Simulation summary

At the r²SCAN+U level, RbNiO$_{2}$ (space group C2/m, #12) shows a unit cell volume (16 atoms) of 310.1 Å³.